DFT results

tetragonal Mn2ScB2 (I4/mmm, no. 139) was studied in DFT (r2SCAN), where its CIELAB lightness L* equals 80, its CIELAB red-green coordinate a* equals -1, its CIELAB b* (+ yellow, − blue) equals 1 and its chroma (C*ab) equals 1.

CsCaAlTe3 (Cmcm) was studied in r2SCAN+rVV10, where its energy above the convex hull equals 27 meV per atom, its energy of cohesion equals 3.66 eV per atom, its density equals 4.32 g/cm^3 and its energy of formation including the spin-orbit interaction equals -1.274 eV per atom.

Within r2SCAN+rVV10, 1L-MoSSe (S side down) supported on Tl(10-10) is found to have an unrelaxed separation energy per unit area of 0.468 J m⁻², an interfacial separation d_int of 2.90 Å, a WF of the contact of 3.65 eV and a shift of the vacuum level caused by the 2D overlayer of 0.252 eV.

Within DFT (r2SCAN), triclinic Al11Mn4 (P-1, no. 2) is found to have a density of states at the Fermi energy of 0.30 per eV per atom.

A sulfur-site vacancy (V_S) in trigonal Mg2TeS (P3m1, no. 156) was studied in r2SCAN+rVV10 with HSE06 band edges (remark: further charges may be stable), where its ε(0/2+) − Ev equals 1.11 eV and its Ec − ε(0/2+) equals 1.28 eV.

Within r2SCAN+rVV10, orthorhombic CuY4Te3 (Cmmm, no. 65) is found to have a shear elastic modulus of 29.9 GPa, an elastic modulus of 77.6 GPa, a Poisson's ratio of 0.30, a density of 6.00 g/cm^3, a bulk modulus of elasticity of 63.4 GPa and an elastic anisotropy index Aᵁ of 1.9.

Within DFT (r2SCAN), rhombohedral Be17Ta2 (R-3m, no. 166) (remark: metallic, and in good metals electrons carry most of the heat) is found to have a bulk/shear modulus ratio of 0.88, a longitudinal wave velocity of 8.52 km s⁻¹, a transverse acoustic velocity of 5.72 km s⁻¹, an average acoustic velocity of 6.25 km s⁻¹, a ΘD of 902 K and a glass limit of κ_lat of 2.6 W m⁻¹ K⁻¹.

Free carriers (electrons) in rhombohedral AlBiO3 (R3c, no. 161) was studied in r2SCAN + spin-orbit coupling, where its peak relaxation-time-normalized power factor at 300 K equals 8.4 ×10¹⁰ W/(m K² s), its peak relaxation-time-normalized power factor at 600 K equals 23 ×10¹⁰ W/(m K² s) and its peak relaxation-time-normalized power factor at 900 K equals 39 ×10¹⁰ W/(m K² s).